First-principles data

## AgSc3S (Pnma)
r²SCAN results
electric field gradient Vzz at Ag: 8.81 ×10²¹ V/m²
asymmetry parameter η of the Ag EFG tensor: 0.57
electric field gradient Vzz at S: 0.50 ×10²¹ V/m²
asymmetry parameter η of the S EFG tensor: 0.71
size of the S NMR quadrupolar coupling CQ: 0.834 MHz
highest nuclear quadrupole resonance frequency of sulfur: 0.450 MHz

## PtNiFeTa (Pmmm)
r²SCAN results
electric field gradient Vzz at Ta: -4.45 ×10²¹ V/m²
size of the Ta NMR quadrupolar coupling CQ: 341 MHz
highest nuclear quadrupole resonance frequency of tantalum: 72.8 MHz
electric field gradient Vzz at Fe: 3.08 ×10²¹ V/m²
asymmetry parameter η of the Fe EFG tensor: 0.03

## KBiC2O6 (C2/c)
r²SCAN results
electric field gradient Vzz at K: -1.07 ×10²¹ V/m²
asymmetry parameter η of the K EFG tensor: 0.10
size of the K NMR quadrupolar coupling CQ: 1.56 MHz
highest nuclear quadrupole resonance frequency of potassium: 0.782 MHz
electric field gradient Vzz at Bi: 18.3 ×10²¹ V/m²
asymmetry parameter η of the Bi EFG tensor: 0.68

## AuCaSi (Imm2)
r²SCAN results
electric field gradient Vzz at Si: 2.24 ×10²¹ V/m²
asymmetry parameter η of the Si EFG tensor: 0.02

## Y4NCl6 (Pbam)
r²SCAN+rVV10 results
electric field gradient Vzz at N: -0.51 ×10²¹ V/m²
asymmetry parameter η of the N EFG tensor: 0.08
size of the N NMR quadrupolar coupling CQ: 0.252 MHz
highest nuclear quadrupole resonance frequency of nitrogen: 0.194 MHz

## AlAu8 (I4/mmm)
r²SCAN results
electric field gradient Vzz at Al: 0.07 ×10²¹ V/m²
asymmetry parameter η of the Al EFG tensor: 0.00
size of the Al NMR quadrupolar coupling CQ: 0.254 MHz
highest nuclear quadrupole resonance frequency of aluminum: 0.076 MHz

## AlK2H4F (P4/mmm)
r²SCAN results
electric field gradient Vzz at K: 1.44 ×10²¹ V/m²
asymmetry parameter η of the K EFG tensor: 0.12
size of the K NMR quadrupolar coupling CQ: 2.09 MHz
highest nuclear quadrupole resonance frequency of potassium: 1.05 MHz
electric field gradient Vzz at Al: 5.23 ×10²¹ V/m²
asymmetry parameter η of the Al EFG tensor: 0.00

## IrGa (C2/m)
r²SCAN results
electric field gradient Vzz at Ga: -5.56 ×10²¹ V/m²
asymmetry parameter η of the Ga EFG tensor: 0.27
size of the Ga NMR quadrupolar coupling CQ: 23.0 MHz
highest nuclear quadrupole resonance frequency of gallium: 11.6 MHz

## RuRh4Pd (P4/mmm)
r²SCAN results
electric field gradient Vzz at Ru: -1.17 ×10²¹ V/m²
asymmetry parameter η of the Ru EFG tensor: 0.00
size of the Ru NMR quadrupolar coupling CQ: 13.0 MHz
highest nuclear quadrupole resonance frequency of ruthenium: 3.89 MHz
electric field gradient Vzz at Pd: 1.83 ×10²¹ V/m²
asymmetry parameter η of the Pd EFG tensor: 0.00

## CdTl2Rb2Br6 (C2/m)
r²SCAN+rVV10 results
electric field gradient Vzz at Cd: 0.59 ×10²¹ V/m²
asymmetry parameter η of the Cd EFG tensor: 0.76

## Ga8PtLa2 (P4/mmm)
r²SCAN results
electric field gradient Vzz at La: 0.56 ×10²¹ V/m²
asymmetry parameter η of the La EFG tensor: 0.00
size of the La NMR quadrupolar coupling CQ: 2.77 MHz
highest nuclear quadrupole resonance frequency of lanthanum: 0.593 MHz

## RhMoTa2 (P4/mmm)
r²SCAN results
electric field gradient Vzz at Ta: 3.70 ×10²¹ V/m²
asymmetry parameter η of the Ta EFG tensor: 0.00
size of the Ta NMR quadrupolar coupling CQ: 284 MHz
highest nuclear quadrupole resonance frequency of tantalum: 60.8 MHz
electric field gradient Vzz at Mo: 5.84 ×10²¹ V/m²
asymmetry parameter η of the Mo EFG tensor: 0.00

## OsBiSe (P2_1/c)
r²SCAN results
electric field gradient Vzz at Bi: 89.7 ×10²¹ V/m²
asymmetry parameter η of the Bi EFG tensor: 0.15
size of the Bi NMR quadrupolar coupling CQ: 915 MHz
highest nuclear quadrupole resonance frequency of bismuth: 152 MHz
electric field gradient Vzz at Se: 5.32 ×10²¹ V/m²
asymmetry parameter η of the Se EFG tensor: 0.50

## CuAg2SrF6 (P2_1/c)
r²SCAN+U results
electric field gradient Vzz at Cu: -25.0 ×10²¹ V/m²
asymmetry parameter η of the Cu EFG tensor: 0.17
size of the Cu NMR quadrupolar coupling CQ: 133 MHz
highest nuclear quadrupole resonance frequency of copper: 66.8 MHz

## BaNiRhSb2 (I-4m2)
r²SCAN results
electric field gradient Vzz at Ba: -4.26 ×10²¹ V/m²
asymmetry parameter η of the Ba EFG tensor: 0.00
size of the Ba NMR quadrupolar coupling CQ: 24.3 MHz
highest nuclear quadrupole resonance frequency of barium: 12.1 MHz
electric field gradient Vzz at Ni: 0.39 ×10²¹ V/m²
asymmetry parameter η of the Ni EFG tensor: 0.00

## LiAg2F4 (Fddd)
r²SCAN results
electric field gradient Vzz at Li: 0.05 ×10²¹ V/m²
asymmetry parameter η of the Li EFG tensor: 0.55
size of the Li NMR quadrupolar coupling CQ: 0.052 MHz
highest nuclear quadrupole resonance frequency of lithium: 0.027 MHz
electric field gradient Vzz at Ag: 5.00 ×10²¹ V/m²
asymmetry parameter η of the Ag EFG tensor: 0.33

## NpBi2O6 (Pnnm)
r²SCAN+U results
electric field gradient Vzz at Bi: 27.8 ×10²¹ V/m²
asymmetry parameter η of the Bi EFG tensor: 0.49
size of the Bi NMR quadrupolar coupling CQ: 284 MHz
highest nuclear quadrupole resonance frequency of bismuth: 46.4 MHz

## Zn3Y (Pnma)
r²SCAN results
electric field gradient Vzz at Y: 2.71 ×10²¹ V/m²
asymmetry parameter η of the Y EFG tensor: 0.20

## Bi2YBa2 (Ibam)
r²SCAN+rVV10 results
electric field gradient Vzz at Bi: 17.2 ×10²¹ V/m²
asymmetry parameter η of the Bi EFG tensor: 0.23
size of the Bi NMR quadrupolar coupling CQ: 175 MHz
highest nuclear quadrupole resonance frequency of bismuth: 29.1 MHz

## Rb2UPuO6 (Fm-3m)
r²SCAN+U results
electric field gradient Vzz at Rb: 0.108 ×10²¹ V/m²
asymmetry parameter η of the Rb EFG tensor: 0.00
size of the Rb NMR quadrupolar coupling CQ: 0.349 MHz
highest nuclear quadrupole resonance frequency of rubidium: 0.175 MHz
electric field gradient Vzz at O: 2.61 ×10²¹ V/m²
asymmetry parameter η of the O EFG tensor: 0.16

## Au2Pd6Si (Amm2)
r²SCAN results
electric field gradient Vzz at Si: 1.86 ×10²¹ V/m²

## HgTlKSe2 (Pccm)
r²SCAN+rVV10 results
electric field gradient Vzz at K: 0.93 ×10²¹ V/m²
asymmetry parameter η of the K EFG tensor: 0.43
size of the K NMR quadrupolar coupling CQ: 1.36 MHz
highest nuclear quadrupole resonance frequency of potassium: 0.699 MHz
electric field gradient Vzz at Tl: -5.81 ×10²¹ V/m²

## SnCrInCl6 (P312)
r²SCAN+U+rVV10 results
electric field gradient Vzz at In: -0.67 ×10²¹ V/m²
asymmetry parameter η of the In EFG tensor: 0.01
size of the In NMR quadrupolar coupling CQ: 12.6 MHz
highest nuclear quadrupole resonance frequency of indium: 2.10 MHz
electric field gradient Vzz at Cr: 0.111 ×10²¹ V/m²
asymmetry parameter η of the Cr EFG tensor: 0.07

## Bi4ZnLa2 (P-4m2)
r²SCAN+rVV10 results
electric field gradient Vzz at La: -3.29 ×10²¹ V/m²
asymmetry parameter η of the La EFG tensor: 0.74
size of the La NMR quadrupolar coupling CQ: 16.4 MHz
highest nuclear quadrupole resonance frequency of lanthanum: 3.30 MHz
electric field gradient Vzz at Zn: 1.45 ×10²¹ V/m²
asymmetry parameter η of the Zn EFG tensor: 0.00

## Al5Ru6Cr (Cmmm)
r²SCAN results
electric field gradient Vzz at Cr: -0.29 ×10²¹ V/m²
asymmetry parameter η of the Cr EFG tensor: 0.76
size of the Cr NMR quadrupolar coupling CQ: 1.06 MHz
highest nuclear quadrupole resonance frequency of chromium: 0.580 MHz

## V4Ga3Al2 (C2/m)
r²SCAN results
electric field gradient Vzz at Al: -3.29 ×10²¹ V/m²
asymmetry parameter η of the Al EFG tensor: 0.37
size of the Al NMR quadrupolar coupling CQ: 11.7 MHz
highest nuclear quadrupole resonance frequency of aluminum: 3.41 MHz

## C14H15FO3S (P-1)
r²SCAN+rVV10 results
electric field gradient Vzz at S: -26.2 ×10²¹ V/m²
asymmetry parameter η of the S EFG tensor: 0.65
size of the S NMR quadrupolar coupling CQ: 44.0 MHz
highest nuclear quadrupole resonance frequency of sulfur: 23.5 MHz
electric field gradient Vzz at F: 27.4 ×10²¹ V/m²
asymmetry parameter η of the F EFG tensor: 0.17

## V5Mo4Al (P4/mmm)
r²SCAN results
electric field gradient Vzz at Al: -1.41 ×10²¹ V/m²
asymmetry parameter η of the Al EFG tensor: 0.00
size of the Al NMR quadrupolar coupling CQ: 5.01 MHz
highest nuclear quadrupole resonance frequency of aluminum: 1.50 MHz

## CoMnSrP2 (I-4m2)
r²SCAN results
electric field gradient Vzz at Sr: -2.29 ×10²¹ V/m²
asymmetry parameter η of the Sr EFG tensor: 0.00
size of the Sr NMR quadrupolar coupling CQ: 16.9 MHz
highest nuclear quadrupole resonance frequency of strontium: 2.81 MHz
electric field gradient Vzz at Mn: 2.67 ×10²¹ V/m²
asymmetry parameter η of the Mn EFG tensor: 0.00

## IrMgKCl6 (P-31c)
r²SCAN+rVV10 results
electric field gradient Vzz at K: -1.52 ×10²¹ V/m²
asymmetry parameter η of the K EFG tensor: 0.00
size of the K NMR quadrupolar coupling CQ: 2.21 MHz
highest nuclear quadrupole resonance frequency of potassium: 1.10 MHz
electric field gradient Vzz at Mg: 0.34 ×10²¹ V/m²
asymmetry parameter η of the Mg EFG tensor: 0.00

## Pt12VZr3 (P4/mmm)
r²SCAN results
electric field gradient Vzz at V: 0.63 ×10²¹ V/m²
asymmetry parameter η of the V EFG tensor: 0.00
size of the V NMR quadrupolar coupling CQ: 0.792 MHz
highest nuclear quadrupole resonance frequency of vanadium: 0.170 MHz

## LaZrNi10 (Pmmm)
r²SCAN results
electric field gradient Vzz at La: 7.37 ×10²¹ V/m²
asymmetry parameter η of the La EFG tensor: 0.34
size of the La NMR quadrupolar coupling CQ: 36.7 MHz
highest nuclear quadrupole resonance frequency of lanthanum: 7.78 MHz
electric field gradient Vzz at Zr: 9.31 ×10²¹ V/m²
asymmetry parameter η of the Zr EFG tensor: 0.14